First-principles data

rhombohedral CsRhSe2 in R-3m, rhombohedral was studied in DFT-HSE06, where its unit-cell volume (hexagonal axes, 12 atoms) equals 302.9 Å³.

Within DFT-r2SCAN, monoclinic Li3NiUO5 in Cm, monoclinic is found to have a unit-cell volume of 201.8 Å³ and a number of atoms in the cell of 20.

cubic Li6HO(PO4) in F-43m, cubic was studied in DFT-r2SCAN, where its unit-cell volume (Z = 4) equals 541.8 Å³ and its volume per atom equals 10.42 Å³.

Within DFT-PBEsol, tetragonal CaRuO2S in P4/mmm, tetragonal is found to have a unit-cell volume of 72.76 Å³, a number of formula units Z of 1 and a volume per atom of 14.55 Å³.

orthorhombic BaRhSb2 in Cmcm, orthorhombic was studied in DFT-PBEsol, where its unit-cell volume equals 423.4 Å³, its number of atoms in the cell equals 16 and its volume per atom equals 26.46 Å³.

Within DFT-r2SCAN, orthorhombic Na2GeO3 in Cmc2_1, orthorhombic is found to have a unit-cell volume of 328.8 Å³ and a number of atoms in the cell of 24.

Within DFT-r2SCAN, monoclinic Rh3Cu7 in Cm, monoclinic is found to have a unit-cell volume (Z = 2) of 245.8 Å³ and a volume per atom of 12.29 Å³.

Within r2SCAN+rVV10, hexagonal SrCaTeSe in P6_3mc, hexagonal is found to have a unit-cell volume of 250.3 Å³, a number of atoms in the cell of 8 and a volume per atom of 31.29 Å³.

Within DFT-HSE06, tetragonal Ni8Ga in I4/mmm, tetragonal (remark: doubtful) is found to have a unit-cell volume (18 atoms) of 204.2 Å³ and a volume per atom of 11.35 Å³.

Within DFT-r2SCAN, tetragonal Zr4WCr in P4/mmm, tetragonal is found to have a unit-cell volume of 122.0 Å³, a number of atoms in the cell of 6 and a volume per atom of 20.34 Å³.

cubic FeCoTi2 in Fm-3m, cubic was studied in DFT-r2SCAN (remark: doubtful), where its unit-cell volume equals 211.8 Å³ and its number of atoms in the cell equals 16.

Within PBEsol+D3(BJ), cubic SrCu5 in F-43m, cubic is found to have a unit-cell volume of 339.8 Å³, a number of formula units Z of 4 and a volume per atom of 14.16 Å³.

cubic Zr6CuSn in Pm-3, cubic was studied in DFT-PBEsol, where its unit-cell volume equals 162.8 Å³ and its number of formula units Z equals 1.

Within DFT-r2SCAN, SrTi2C2 in I4/mmm is found to have a unit-cell volume (Z = 2) of 167.3 Å³.

monoclinic CuInZrTe4 in Pc, monoclinic was studied in r2SCAN+rVV10, where its unit-cell volume equals 418.9 Å³ and its number of atoms in the cell equals 14.

orthorhombic InAl3AsBi3 in Amm2, orthorhombic was studied in BEEF-vdW, where its unit-cell volume (Z = 2) equals 526.6 Å³.